First-principles data

PET-MAD, by classical dynamics predicts that monoclinic RbNa2BaH5 (C2) (element: H, temperature: 600, vacancies: 2) has a log10 of H's tracer diffusion coefficient (or its upper limit) at 600 K with 2% of its sites empty, in dynamics under a universal potential of -5.35 cm²/s and a log10 of H's ionic conductivity (or its upper limit) at 600 K with 2% of its sites empty, in dynamics under a universal potential of -0.16 S/cm.